Computed values

[HSEsol] pyrochlore Sn₂Ta₂O₇: total magnetic moment = 0.00 μB per formula unit
[r²SCAN] monoclinic K₂Ni₅Si₄ (C2/m, no. 12): total magnetic moment = 0.00 μB per formula unit
[GGA-PBEsol] RuCo8 (I4/mmm) (remark: another spin order may be lower): total magnetic moment = 13.62 μB per formula unit
[GGA-PBEsol] Co8TiMn3Ga4 (Pm-3m) (remark: another spin order may be lower): total magnetic moment = 13.19 μB per formula unit